GGA-PBEsol predicts that Al3B2As5 in #160 has a unit cell volume (hexagonal axes, 30 atoms) of 572.8 Å³.

r2SCAN meta-GGA predicts that the calcium cobalt iron germanide CaCoFeGe2 in #119 (remark: doubtful) has a conventional cell volume (10 atoms) of 167.6 Å³.